DFT results

r2SCAN meta-GGA gives the 119Sn Mössbauer spectrum of Nb2SnC MAX phase in P63/mmc an isomer shift (IS) at the Sn site relative to CaSnO₃ or SnO₂ of 1.97 mm/s, a nuclear quadrupole splitting of Sn of 2.13 mm/s, an electric field gradient V_zz at Sn of -25.7 ×10²¹ V/m² and a Sn quadrupolar asymmetry parameter η_Q of 0.00.
r2SCAN meta-GGA predicts that Ti₂Ta₄Nb₅ in P1̄, #2 has a density of states at the Fermi level with spin-orbit coupling of 1.36 per eV per atom and a cohesive energy with SOC of 6.45 eV atom⁻¹.